Q: What does HSE06 hybrid DFT give for LiCdPTe4 in I-4?
A: The unit cell volume (Z = 2) is 480.6 Å³.

Task: estimate the PET-OMAD-S+D3(BJ) (machine-learned potential) result for ordered GaTe0.5Se0.5 in R3m.
Answer: unit cell volume (hexagonal axes) 304.6 Å³ and number of atoms in the cell 12